Q: What does DFT-r2SCAN give for FePtNiCu [I-4m2]?
A: The cell volume V is 99.79 Å³ and the number of atoms in the cell is 8.

Task: estimate the PET-OMat-S (machine-learned potential) result for Ge5C3 [P3m1, trigonal].
Answer: volume of the unit cell 117.5 Å³ and number of atoms in the cell 8

Q: What does DFT-r2SCAN give for double perovskite Ba2YMoO6?
A: The unit-cell volume is 592.4 Å³, the number of atoms in the cell is 40 and the volume per atom is 14.81 Å³.

Q: What does DFT-r2SCAN give for EuTa4C2N3 [P63mc, hexagonal]?
A: The volume of the conventional unit cell is 232.6 Å³, the number of formula units Z is 2 and the volume per atom is 11.63 Å³.

Q: What does DFT-HSE06 give for SrThF6 [R-3, rhombohedral]?
A: The cell volume V (hexagonal axes) is 605.7 Å³, the number of atoms in the cell is 24 and the volume per atom is 25.24 Å³.

Task: estimate the PW91 result for BAs [Fm-3m].
Answer: unit cell volume 101.2 Å³ and number of formula units Z 4

Task: estimate the r2SCAN+rVV10 result for SnBrF [P21, monoclinic].
Answer: cell volume V (6 atoms) 139.0 Å³ and volume per atom 23.17 Å³

Task: estimate the WC result for KLaO2 [R-3m].
Answer: unit cell volume (hexagonal axes) 219.3 Å³ and number of formula units Z 3

Task: estimate the DFT-r2SCAN result for Bi2TeO6 [Ccce].
Answer: volume of the conventional unit cell 519.2 Å³, number of formula units Z 4 and volume per atom 14.42 Å³

Task: estimate the r2SCAN+rVV10 result for Lu2CdS4 [Fd-3m, cubic].
Answer: volume of the unit cell (Z = 8) 1337 Å³ and volume per atom 23.87 Å³

Q: What does DFT-r2SCAN give for NaGeTe2 [P2/m, monoclinic]?
A: The cell volume is 264.4 Å³ and the number of formula units Z is 2.

Task: estimate the DFT-PBEsol result for CoRhAs [P-62m, hexagonal].
Answer: cell volume V (Z = 3) 120.4 Å³ and volume per atom 13.38 Å³